Calculated properties

Q: What does r2SCAN give for the (10-10) surface plane of hexagonal erbium hydroxide (Er(OH)₃) (#176) (O-terminated, with 2 H beneath)?
A: The outer atoms move out from slab middle (O) is -0.01 Å.

Q: What does r2SCAN give for monoclinic Ti₆In₂O (1 0 0) (#12) (TiIn-terminated, with 2 Ti beneath)?
A: The outer atoms move out from slab middle (Ti) is -0.09 Å and the outer atoms move out from slab middle (In) is 0.02 Å.

Task: estimate the r2SCAN result for ordered inverse spinel magnesium indium oxide (1 0 0) (#91) (terminated by a half-occupied layer of O, with a half-occupied layer of In, a half-occupied layer of O and MgIn₃O₄ beneath).
Answer: outer atoms move out from slab middle (O) 0.01 Å

Q: What does r2SCAN give for monoclinic Sr₂Cu₂ZrS₅ (0 1 0) (#12) (Sr₂Cu₂ZrS₅-terminated, with Sr₂Cu₂ZrS₅ beneath)?
A: The outer atoms move out from slab middle (Sr) is -0.13 Å, the outer atoms move out from slab middle (Cu) is -0.42 Å and the outer atoms move out from slab middle (Zr) is -0.54 Å.

Task: estimate the r2SCAN result for monoclinic SrBON (0 1 1) (#14) (SrN-terminated, with SrO beneath).
Answer: outer atoms move out from slab middle (N) -0.09 Å and outer atoms move out from slab middle (Sr) -0.23 Å

Task: estimate the r2SCAN result for orthorhombic Fe₂Pt₃ (0 1 0) (#43) (Pt-terminated, with Fe beneath).
Answer: outer atoms move out from slab middle (Pt) -0.72 Å

Task: estimate the r2SCAN result for monoclinic Zr₄N₃ (1 0 0) (#12) (terminated by a half-occupied layer of N, with 2 Zr beneath).
Answer: outer atoms move out from slab middle (N) -0.25 Å

Task: estimate the r2SCAN result for orthorhombic Co₃Ga₂Ge (1 1 0) (#65) (terminated by a half-occupied layer of Ge, with Co beneath).
Answer: outer atoms move out from slab middle (Ge) -0.15 Å

Task: estimate the r2SCAN result for the (10-1) surface of Sc6Se2S3 (C2/m) (ending in Sc6Se2S3 over Sc6Se2S3).
Answer: outer atoms move out from slab middle (S) 0.16 Å and outer atoms move out from slab middle (Se) 0.29 Å

Q: What does r2SCAN give for the (001) surface of CaMgAu (Pnma) (ending in Ca over Au)?
A: The outer atoms move out from slab middle (Ca) is -0.04 Å.

Q: What does r2SCAN give for the (110) surface of CoPt7 (Fm-3m) (ending in half a plane of Pt over CoPt3)?
A: The outer atoms move out from slab middle (Pt) is -0.22 Å.

Task: estimate the r2SCAN result for the (1 1 0) surface plane of monoclinic yttrium dititanate (Y₂Ti₂O₇) (#12) (O-terminated, with O and Y beneath).
Answer: outer atoms move out from slab middle (O) -0.02 Å

Task: estimate the r2SCAN+U result for trigonal Cu₂GaCrO₄ (10-10) (#164) (CuO₂-terminated, with GaCr beneath).
Answer: outer atoms move out from slab middle (O) -0.05 Å and outer atoms move out from slab middle (Cu) -0.11 Å

Task: estimate the r2SCAN result for orthorhombic Co₄Ir₅ (0 1 0) (#71) (Co₂Ir-terminated, with 3 Ir beneath).
Answer: outer atoms move out from slab middle (Co) -0.19 Å and outer atoms move out from slab middle (Ir) -0.06 Å

Q: What does r2SCAN give for monoclinic Ti(AsO₄)F (1 0 1) (#15) (terminated by 0.5 F (out of TiAsF), with O, O, TiAsF₀.₅ (out of TiAsF) and O beneath)?
A: The outer atoms move out from slab middle (F) is -0.09 Å.

Q: What does r2SCAN give for orthorhombic CaAg (1 1 0) (#63) (Ca-terminated, with Ag beneath)?
A: The outer atoms move out from slab middle (Ca) is -0.19 Å.